Calculated properties

* fct CoPt: PBEsol, Reuss's bound at 300 K Reuss bulk modulus at 300 K by PBEsol 237.4 GPa